RhSi2 (space group No. 140) by LDA -> unit cell volume (Z = 4) 164.8 Å³